Within r2SCAN meta-GGA, BiRhSc [F-43m] is found to have a plasma frequency ωp of 4.43 eV, an RMS Fermi velocity of 4.38 ×10⁵ m/s and a figure of merit ρ0λ of 11.7 ×10⁻¹⁶ Ω m².